Compound & Space group & Theory & Result & lab value \\
\hline
Mg₄Nb₂O₉(0001) [P3̄c1]/SnS(100) [Pnma] & - & r2SCAN+rVV10 with HSE06 band edges & band offset VBM(Mg₄Nb₂O₉) − VBM(SnS) -2.09 eV; band offset CBM(Mg₄Nb₂O₉) − CBM(SnS) 1.93 eV & - \\
alpha-GeTe & R3m & r2SCAN+rVV10 & convex hull distance ΔE_hull 24 meV atom⁻¹; atomisation energy per atom 3.33 eV/atom; ρ_calc 6.12 g/cm^3; spin-orbit-corrected formation energy per atom -0.038 eV/atom & cohesive energy 589 kJ/mol (heats of formation), density 6.19 g/cm³ (298 K), formation enthalpy -0.174 eV/atom \\